First-principles data

| Compound | Symmetry | Case | Method | Result |
|---|---|---|---|---|
| MgGa intermetallic | Cmcm | - | PBEsol with the coupling to phonons | Sommerfeld constant γ 2.07 mJ/(mol K²) |
| Ac2RaTe3S3 | Pmmn | wavelength: 1064, thickness: 10 | r2SCAN, from the optical spectrum | conduction-electron plasma energy 4.94 eV |